Calculated properties

ilmenite-type ZnGeO₃ in R3̄, No. 148 by r2SCAN => electron effective mass 0.26 electron masses
orthorhombic GeOHF in P2₁2₁2₁, No. 19 by the Bethe-Salpeter equation (on r²SCAN's bands) => binding energy of the lowest singlet exciton by the Bethe-Salpeter equation 0.742 eV, height of the first bright exciton above the lowest singlet 0.000 meV, separation of the lowest singlet from the first that isn't dark 0.000 meV, total oscillator strength of the first bright exciton 2.91 per nm³, best-polarised oscillator strength of the first bright exciton 8.7 per nm³, height of the lowest singlet exciton above the lowest triplet 791.5 meV